| Crystal | Space group | Case | Functional | Calculated band gap [eV] | measured |
|---|---|---|---|---|---|
| Pb2Zr3S8 | C2/m | - | DFT-HSE06 | 1.69 | - |
| Fr3PaF8 | I4/mmm | - | DFT-HSE06 | 6.71 | - |
| Co2RhTe4 | Fd-3m | - | DFT-r2SCAN | 0.00 | - |
| Pb2Li2STeF2 | P4mm | on the lattice of Ba2Li2STeF2 | DFT-HSE06 | 1.55 | - |
| hexagonal Ac2O3 | - | pressure: 8 GPa | DFT-PBEsol | 3.75 | - |
| Si2Te2I | P-1 | - | DFT-HSE06 | 1.94 | - |
| TiCr2Na2S6 | No. 12 | - | DFT-HSE06 | 1.81 | - |
| CuPdIrTi(110) slab | No. 216 | 4.3 Å thick layer | HSE12s | 0.00 | - |
| Hg4CdMg2S7 | No. 160 | (0001) in-plane biaxial strain of +1.5%, no out-of-plane cell relaxation | AM05 | 0.34 | - |
| HgBaBr4 | No. 88 | - | r2SCAN+rVV10 | 2.76 | - |
| hexagonal La2O3 | - | [0001]–[1-100] shear strain: +2.4% | TASK | 5.19 | unstrained La2O3 (P-3m1): band gap = 5.7 eV |
| Cu5Au | No. 189 | - | DFT (LDA) | 0.00 | - |